Simulation summary

Cu3Co4ZrO12 (Immm) / r2SCAN+U / mean Bader basin volume (Cu) 8.9 Å³ / mean Bader basin volume (Co) 6.8 Å³ / mean Bader basin volume (Zr) 10.0 Å³ / mean Bader basin volume (O) 9.5 Å³
monoclinic BiPd₈Sn₂ (#12) / DFT-r2SCAN / mean Bader basin volume (Pd) 17.0 Å³ / mean Bader basin volume (Sn) 15.7 Å³ / mean Bader basin volume (Bi) 19.9 Å³
RbPdIO6 (P312) / DFT-r2SCAN / mean Bader basin volume (Rb) 27.0 Å³ / mean Bader basin volume (Pd) 11.2 Å³ / mean Bader basin volume (I) 8.8 Å³ / mean Bader basin volume (O) 15.1 Å³
ZrNiPdAl5 (I4mm) / DFT-r2SCAN / mean Bader basin volume (Zr) 16.5 Å³ / mean Bader basin volume (Ni) 18.6 Å³ / mean Bader basin volume (Pd) 24.6 Å³ / mean Bader basin volume (Al) 12.3 Å³
Pd8Si2S (C2/m) / DFT-r2SCAN / mean Bader basin volume (Pd) 15.8 Å³ / mean Bader basin volume (Si) 9.7 Å³ / mean Bader basin volume (S) 15.2 Å³
monoclinic Li₇Sn₃ (#11) / DFT-r2SCAN / mean Bader basin volume (Li) 4.0 Å³ / mean Bader basin volume (Sn) 51.3 Å³
monoclinic O₄ReTl / DFT-r2SCAN / mean Bader basin volume (Tl) 28.6 Å³ / mean Bader basin volume (Re) 11.4 Å³ / mean Bader basin volume (O) 17.1 Å³
orthorhombic La₃Zn (#71) / DFT-r2SCAN / mean Bader basin volume (La) 32.3 Å³ / mean Bader basin volume (Zn) 31.7 Å³
NiPd2Sb2 (Ibam) / DFT-r2SCAN / mean Bader basin volume (Ni) 12.3 Å³ / mean Bader basin volume (Pd) 17.9 Å³ / mean Bader basin volume (Sb) 20.6 Å³
orthorhombic La₁₂SnZn₅ (#71) / DFT-r2SCAN / mean Bader basin volume (La) 31.1 Å³ / mean Bader basin volume (Zn) 28.4 Å³ / mean Bader basin volume (Sn) 46.6 Å³
hexagonal Cu₆S₈SiW (#186) / DFT-r2SCAN / mean Bader basin volume (Cu) 13.4 Å³ / mean Bader basin volume (W) 13.5 Å³ / mean Bader basin volume (Si) 6.3 Å³ / mean Bader basin volume (S) 24.5 Å³
tetragonal Hf₂NiRuSb₂ (#122) / DFT-r2SCAN / mean Bader basin volume (Hf) 14.9 Å³ / mean Bader basin volume (Ni) 16.3 Å³ / mean Bader basin volume (Ru) 21.3 Å³ / mean Bader basin volume (Sb) 25.3 Å³